Simulation summary

r²SCAN run on MnAg4Au3 in C2/m finished: ħω_p = 5.43 eV, square root of the mean-square Fermi velocity = 7.68 ×10⁵ m/s, ρ_0λ product = 13.9 ×10⁻¹⁶ Ω m², plasma frequency along the direction where it is lowest = 4.87 eV, highest plasma frequency ω_p in any direction = 6.22 eV, electrical resistivity times electron mean free path (ρ·λ) for transport along the best axis = 10.8 ×10⁻¹⁶ Ω m²
r²SCAN run on Mo1 Ru3 in P63/mmc, hexagonal (remark: without LO-TO splitting) finished: ω_max(Γ) = 236 cm-1
r²SCAN+U run on F4 Li4 Ni3 O3 in I4/mmm, tetragonal finished: largest local moment = 1.66 μB, saturation magnetic polarisation J_s = 0.00 T, E(lowest non-FM order) − E(FM) = -95 meV per magnetic atom
r²SCAN+rVV10 run on Pt1 Rh2 Sc1 in P4/mmm, tetragonal finished: average DOS within approximately ±0.2 eV of the Fermi level = 0.767 states/eV per atom, average band velocity magnitude at E_F = 4.820 10⁵ m/s
strained cells' stresses (r²SCAN+rVV10) run on ordered Mg0.75Cd0.25Sb2 in C222, orthorhombic, temperature: 900, bands: hse06, carriers: electrons, doping: 19 finished: longitudinal elastic constant supplied to AMSET = 54 GPa
r²SCAN+rVV10 run on C26H36N2O10Zn in C2, monoclinic finished: computed E_gap = 4.08 eV
r²SCAN run on Fe1 Na3 S8 Sn3 in R-3m, rhombohedral finished: electron occupation of the 3d subshell per iron atom = 6.3, Fe 3d-band center vs. E_F (occupied states) = -3.82 eV, electron occupation of the 5s subshell per tin atom = 1.3, Sn 5s-band center vs. E_F (occupied states) = -8.23 eV, electron occupation of the 5p subshell per tin atom = 1.9, electron occupation of the 3p subshell per sulfur atom = 4.8
r²SCAN+rVV10 run on Pt2 S6 Te1 in P-31m, trigonal finished: shortest Pt–S distance = 2.41 angstrom, shortest Te–S distance = 2.63 angstrom
GGA-PBEsol run on C3 Hf4 Se1 in Cmmm, orthorhombic finished: B_0 = 213 GPa
r²SCAN+U run on CsMnF4·2H2O in C2/c, monoclinic finished: C46 = 3.0 GPa
r²SCAN run on Ru3GaGe2 in P4/mmm finished: electron occupation of the 4s subshell per germanium atom = 1.2, Ge 4s-band center vs. E_F (occupied states) = -9.80 eV, electron occupation of the 4p subshell per germanium atom = 2.5, Ge 4p-band center vs. E_F (occupied states) = -4.69 eV
r²SCAN+rVV10 with HSE06 band edges run on cubic GaAs (110) with an orthorhombic LiC (101) overlayer finished: valence band offset E_v(film) − E_v(substrate) = -2.38 eV, conduction band offset E_c(film) − E_c(substrate) = 0.96 eV
r²SCAN run on Ga5 In2 P1 Sb6 in R3m, rhombohedral, +3.6% uniaxial strain along [0001] finished: mean lateral strain ε_lat = -0.670 %
r²SCAN run on O6 Pb1 Ti2 in C2/m, monoclinic, at 300 K finished: lattice thermal conductivity κ_L = 5.7 W m-1 K-1, lattice thermal conductivity κ_l in the absence of isotopic disorder = 5.7 W m-1 K-1, lattice thermal conductivity at a grain size of 100 nm = 4.1 W m-1 K-1, thermal diffusivity of the lattice = 2.2 mm²/s, constant-volume heat capacity = 2.62 MJ/(m³ K), heat-capacity-weighted anharmonic phonon linewidth as a percentage of frequency = 3.1
r²SCAN run on Fe5Pt4 in I4/mmm finished: optical reflectivity R at 450 nm = 58 %, optical reflectivity R at 550 nm = 60 %, optical reflectivity R at 633 nm = 62 %, optical reflectivity R at 650 nm = 61 %
r²SCAN+rVV10 run on Bi1 Sb2 Sc6 Te3 in C2/m, monoclinic finished: ħω_p = 3.62 eV, square root of the mean-square Fermi velocity = 5.00 ×10⁵ m/s, ρ_0λ product = 19.7 ×10⁻¹⁶ Ω m², plasma frequency along the direction where it is lowest = 3.27 eV, highest plasma frequency ω_p in any direction = 3.92 eV, electrical resistivity times electron mean free path (ρ·λ) for transport along the best axis = 17.2 ×10⁻¹⁶ Ω m²
r²SCAN run on Ag1 F4 In1 in C2/c, monoclinic finished: formation enthalpy = -2.23 eV/atom
r²SCAN run on Ba1 Pd1 Si1 Sn2 in I4mm, tetragonal finished: unscreened Drude plasma energy = 4.44 eV, lowest principal unscreened plasma frequency = 3.89 eV, energy of the lowest plasmon mode = 12.21 eV, solar energy absorption of an opaque layer = 42 %, daylight transmission at 10 nm thickness = 20 %, hyperbolic window width = 0.00 eV
r²SCAN run on CaPd3Ti4O12 in Im-3 (remark: has imaginary modes) finished: high-frequency dielectric constant ε_∞ = 8.99, index of refraction = 3.00, birefringence = 0.000, optical reflectivity at photon energies below E_g = 0.250, electronic polarisability = 36.5 Å³ per formula unit, highest polar LO phonon frequency = 646 cm-1
PET-OMAD-S (machine-learned potential) run on Nb1 Ru6 Si4 W1 in I4/mmm, tetragonal, +1% uniaxial strain along [001] finished: average volume per atom = 13.2 Å³ per atom
r²SCAN run on La6NiIr2 in P21/c finished: La 5d partial density of states at the Fermi level per eV per La atom = 1.10, La 4f partial density of states at the Fermi level per eV per La atom = 0.096, Ni 3d partial density of states at the Fermi level per eV per Ni atom = 0.22, Ir 5d partial density of states at the Fermi level per eV per Ir atom = 0.21
r²SCAN run on Mn1 Ni6 Sn1 in P-6m2, hexagonal finished: Fermi-level DOS including spin-orbit effects = 0.87 per eV per atom
r²SCAN with spin–orbit coupling run on Al1 Cu1 S4 Sn1 in Imma, orthorhombic, holes (remark: The undoped crystal's own electrons and holes change the coefficient by 10 μV/K or more up to 10¹⁸ per cm³ at 600 K and up to 10¹⁹ at 900 K, and the second set's often at heavier doping and lower temperature too. Those values, of which some even have their sign reversed, hang on the gap, and on giving electrons and holes the same relaxation time. r2SCAN usually makes a gap too narrow. HSE06 gives these bands a gap of 1.46 eV) finished: thermopower S with 1e+18 carriers/cm³ at 900 K = -76 μV/K, thermopower S with 1e+19 carriers/cm³ at 900 K = 475 μV/K, thermopower S with 1e+20 carriers/cm³ at 900 K = 400 μV/K, thermopower S with 1e+21 carriers/cm³ at 900 K = 204 μV/K
SCAN+rVV10 run on (110)-oriented Ru1 Sc2 Sn1 surface in P4/mmm, tetragonal, 4.5 Å film (remark: doubtful: it includes the strain energy of another functional's geometry) finished: surface formation energy = 1.56 J m⁻²
PBE0 run on Al6 Mg1 O16 Sc4 in C2/m, monoclinic finished: computed E_g (direct) = 6.95 eV, mass density = 3.42 g/cm^3, signed distance to the hull of all other phases (positive above) = 35 meV atom⁻¹
r²SCAN run on Rh4 Sb3 Sr2 in Cmce, orthorhombic finished: Re ε_r at 633 nm wavelength = -0.74, optical dielectric constant (imaginary part, 633 nm) = 15
r²SCAN+SOC run on Br6 Cs1 W1 in R-3m, rhombohedral, +1.5% biaxial strain in the (0001) plane finished: average DOS within approximately ±0.2 eV of the Fermi level = 1.084 states/eV per atom, strain energy = 1.073 meV atom⁻¹, mean in-plane stress (negative in compression) = 0.274 GPa
rSCAN run on B1 Ga4 In1 P6 in P1, triclinic, Pb(Ga) (site 1 of 4), 1 in 8 (remark: doubtful: it includes the strain energy of another functional's geometry) finished: substitutional energy = 2.16 eV
r²SCAN run on In1 Ir1 Pt1 Sc1 in I-4m2, tetragonal, Ir-193 Moessbauer spectrometry finished: Ir Mössbauer isomer shift with respect to iridium metal = -0.32 mm/s
GGA-PBEsol run on Nb1 Si6 Ta1 W1 in Fmm2, orthorhombic finished: average DOS within approximately ±0.4 eV of the Fermi level = 0.257 states/eV per atom
r²SCAN run on Ag4 Ga2 Mg1 in I4/mmm, tetragonal finished: electron occupation of the 4d subshell per silver atom = 9.8, Ag 4d-band center vs. E_F (occupied states) = -5.46 eV, electron occupation of the 4s subshell per gallium atom = 1.3, Ga 4s-band center vs. E_F (occupied states) = -7.02 eV, electron occupation of the 4p subshell per gallium atom = 2.7, Ga 4p-band center vs. E_F (occupied states) = -3.79 eV
r²SCAN run on La1 Mo2 O8 Rb1 in P4/nnc, tetragonal, at 600 K finished: ω at 50% κ_ph accumulation = 50 cm-1, ω at 90% κ_ph accumulation = 187 cm-1